{"compound": "Ba2Ca(BO3)2", "space_group": "C2/m", "system": "Si on B's site", "method": "HSE06", "(1+/0) charge transition level above the VBM [eV]": 3.64, "(1+/0) charge transition level below the CBM [eV]": 2.26, "(0/1-) charge transition level above the VBM [eV]": 3.77, "(0/1-) charge transition level below the CBM [eV]": 2.13}
{"compound": "CaRh3SiGe", "space_group": "P-6m2", "method": "PBEsol", "lowest zone-center optical phonon frequency (negative if imaginary) [1/cm]": 82.09}